Calculations on HfLiNO (space group P4/mmm, No. 123) with r²SCAN+rVV10 yield a unit-cell volume (Z = 1) of 40.68 Å³. Calculations on BiCsF6Tl2 (space group R3, No. 146) with r²SCAN+rVV10 yield a unit-cell volume (hexagonal axes, 30 atoms) of 636.2 Å³ and a volume per atom of 21.21 Å³. Calculations on B4RuU (space group Cmmm, No. 65) with DFT (PBEsol) yield a unit-cell volume (24 atoms) of 236.1 Å³. Calculations on NbAsP (space group C2/m) with HSE06 hybrid DFT yield a unit-cell volume (12 atoms) of 202.4 Å³. With rVV10, we obtain for CSiSn2 (space group R3m, No. 160) a unit-cell volume (hexagonal axes) of 256.6 Å³ and a number of formula units Z of 3. Calculations on Al4Ge2LaNi (space group R-3m, No. 166) with r2SCAN meta-GGA yield a unit-cell volume (hexagonal axes, Z = 3) of 467.7 Å³. Calculations on PbFCl-type BaBrF with DFT (PBEsol) yield a unit-cell volume (Z = 2) of 148.3 Å³ and a volume per atom of 24.72 Å³. Calculations on Cu6GeSn (space group P4/mmm, No. 123) with DFT (PBEsol) yield a unit-cell volume of 104.2 Å³, a number of formula units Z of 1 and a volume per atom of 13.03 Å³.